Calculated properties

| formula | space group | method | maximum thickness-shear electromechanical coupling coefficient k² [%] | maximum effective transverse piezoelectric coefficient e31,f [C/m2] | maximum harvesting FOM (e31,f)²/(ε_0ε_r) [GPa] |
|---|---|---|---|---|---|
| CsSmGeS4 | P212121 | r2SCAN+rVV10 and r2SCAN | 0.1 | 0.04 | 0.03 |